DFT results

Task: estimate the r2SCAN+rVV10 with HSE06 band edges result for P21/c Ag2SiS3(10-1) on P63/mmc Al5C3N(0001).
Answer: ΔEv (Ag₂SiS₃ relative to Al₅C₃N) -1.48 eV and ΔEc (Ag₂SiS₃ relative to Al₅C₃N) -1.27 eV